Simulation summary

crystal  space group  method  result
Y2O2Se (yttrium oxyselenide)  I4/mmm  r2SCAN+rVV10  ω_max(Γ) without LO-TO splitting 559 cm⁻¹; wavenumber of the most intense Raman band in the 120–400 cm⁻¹ region 369 cm⁻¹; differential Raman cross-section per unit volume of the most intense peak between 120 and 400 cm⁻¹ 126.0 10⁻⁹ per cm and steradian; peak area of the strongest Raman mode in the 120–400 cm⁻¹ region normalized to the area of the entire spectrum 47 %; total Raman dS/dΩ (non-LO modes, 120–400 cm⁻¹) 163.1 10⁻⁹ per cm and steradian
delafossite CuYO2  R-3m  DFT-r2SCAN  ω_max(Γ) without LO-TO splitting 677 cm⁻¹; wavenumber of the most intense Raman band in the 120–400 cm⁻¹ region 372 cm⁻¹; differential Raman cross-section per unit volume of the most intense peak between 120 and 400 cm⁻¹ 82.9 10⁻⁹ per cm and steradian; peak area of the strongest Raman mode in the 120–400 cm⁻¹ region normalized to the area of the entire spectrum 72 %; total Raman dS/dΩ (non-LO modes, 120–400 cm⁻¹) 82.9 10⁻⁹ per cm and steradian
Be13Th  Fm-3c  DFT-r2SCAN  ω_max(Γ) without LO-TO splitting 691 cm⁻¹; wavenumber of the softest optical phonon 114 cm⁻¹; root mean square phonon frequency ω_rms 490 cm⁻¹